First-principles data

With DFT (LDA), we obtain for BaMgAg (P-6m2) a cell volume (Z = 1) of 89.47 Å³. With MACE-MPA-0 (machine-learned potential), we obtain for rhombohedral Hf2RhAl3 (#166) a conventional cell volume (hexagonal axes, Z = 3) of 303.5 Å³. With OFR2, we obtain for cubic CaY2O4 (#227) a volume of the unit cell (Z = 8) of 870.4 Å³. With r2SCAN+rVV10, we obtain for monoclinic Tl2CuTaTe4 (#15) a conventional cell volume (32 atoms) of 1037 Å³ and a volume per atom of 32.42 Å³. With EAM (force field), we obtain for Co3Fe (Pm-3m) a unit cell volume (4 atoms) of 45.05 Å³. With vdW-DF2, we obtain for rhombohedral VS2H (#160) a volume of the unit cell (hexagonal axes) of 176.1 Å³ and a number of formula units Z of 3. With DFT (r2SCAN), we obtain for orthorhombic MnIr3O8 (#71) a unit cell volume (Z = 2) of 247.2 Å³. With r2SCAN+rVV10, we obtain for monoclinic YIn2SbTe6 (#6) a unit-cell volume of 332.5 Å³ and a number of atoms in the cell of 10. Calculations on Sr2MnRhO6 (Cmc21) with DFT (r2SCAN) yield a volume of the conventional unit cell (Z = 4) of 490.0 Å³. Calculations on Cs(H2S)(SeH) (P21/m) with hybrid DFT (HSE06) yield a conventional cell volume of 313.2 Å³, a number of formula units Z of 2 and a volume per atom of 26.10 Å³. Calculations on tetragonal Tl2ClBr (#123) with SevenNet-0 (machine-learned potential) yield a conventional cell volume of 146.8 Å³ and a number of formula units Z of 1. With r2SCAN+rVV10, we obtain for orthorhombic CsNaF2 (#62) a unit-cell volume of 295.7 Å³ and a number of formula units Z of 4. With PET-OMat-S (machine-learned potential), we obtain for corundum-type Ti2O3 (R-3c) a volume of the unit cell (hexagonal axes) of 317.6 Å³, a number of formula units Z of 6 and a volume per atom of 10.59 Å³. With DFT (r2SCAN), we obtain for orthorhombic CaCuO2 (#65) a cell volume V of 186.9 Å³ and a number of atoms in the cell of 16. Calculations on rhombohedral Cd3ZnSTe3 (#160) with PET-OMAD-S (machine-learned potential) yield a unit-cell volume (hexagonal axes) of 723.2 Å³ and a number of formula units Z of 3. Calculations on trigonal AcAgTeO6 (#149) with mBEEF yield a unit cell volume of 135.2 Å³ and a number of formula units Z of 1.